Calculated properties

luzonite-type Ga3InP4 (P-43m)
functional: PET-OMAD-S (machine-learned potential)
unit cell volume (8 atoms): 171.0 Å³

InSc (P4/mmm)
functional: r²SCAN+SOC
unit cell volume: 44.53 Å³
number of formula units Z: 1
volume per atom: 22.27 Å³

InKS2 (P3m1)
functional: PET-OMat-S (machine-learned potential)
unit cell volume: 107.8 Å³
number of formula units Z: 1

AlCu4Sc (F-43m)
functional: DFT-PBEsol
volume of the conventional unit cell: 323.0 Å³
number of formula units Z: 4

cubic perovskite F3NiTl (Pm-3m)
functional: SevenNet-l3i5 (machine-learned potential)
unit-cell volume: 71.26 Å³
number of formula units Z: 1

NbRhZn (I4mm)
functional: DFT-r2SCAN
conventional cell volume (6 atoms): 90.32 Å³

BaCdCl4 (P4/nbm)
functional: r²SCAN+rVV10
volume of the unit cell: 348.1 Å³
number of atoms in the cell: 12

NbMo (Fd-3m)
functional: r²SCAN-L
unit cell volume (16 atoms): 268.7 Å³

AsGaInP (Pmm2)
functional: DFT-PBEsol
volume of the unit cell: 95.84 Å³
number of formula units Z: 1

Al3AsInP3 (Amm2)
functional: MACE-MPA-0 (machine-learned potential)
cell volume (16 atoms): 362.3 Å³

CuGa2PSeS (C2221)
functional: r²SCAN+D3(BJ)-ATM
unit cell volume: 479.0 Å³
number of formula units Z: 4
volume per atom: 19.96 Å³

Al2CaO6Te (R3)
functional: DFT-r2SCAN
cell volume V (hexagonal axes): 318.3 Å³
number of formula units Z: 3
volume per atom: 10.61 Å³

AlCaLa2 (P4mm)
functional: DFT-PBEsol
volume of the conventional unit cell: 123.2 Å³
number of formula units Z: 1
volume per atom: 30.80 Å³

Cs6NaSbTe (P-6)
functional: DFT-PBE
cell volume V: 555.5 Å³
number of atoms in the cell: 9
volume per atom: 61.72 Å³

AlB2-type yttrium diboride
functional: RPBE
conventional cell volume (Z = 1): 36.96 Å³

SrZn5 (F-43m)
functional: DFT-PBEsol
cell volume V (Z = 4): 437.1 Å³

C2MoU (Pnma)
functional: DFT-PBE
unit cell volume (Z = 4): 200.5 Å³

GeNi2Sc3Si2 (Cmcm)
functional: DFT-PBE
unit cell volume (Z = 4): 512.3 Å³
volume per atom: 16.01 Å³

Ga4Sc3V2 (P6_3/mcm)
functional: DFT-PBE
conventional cell volume: 316.6 Å³
number of formula units Z: 2

CMo2N3Ta2 (P3m1)
functional: DFT-PBEsol
unit cell volume (8 atoms): 82.93 Å³

BiNaSrZn (Imm2)
functional: DFT-r2SCAN
cell volume V: 237.7 Å³
number of formula units Z: 2

AlBe4LiN4 (C2/c)
functional: DFT-r2SCAN
cell volume V (Z = 4): 277.6 Å³

Br2I2RbTl (Ama2)
functional: DFT-HSE06
unit-cell volume: 1208 Å³
number of formula units Z: 4

FeLiN (P6_3mc)
functional: DFT-PBEsol
volume of the conventional unit cell: 62.76 Å³
number of formula units Z: 2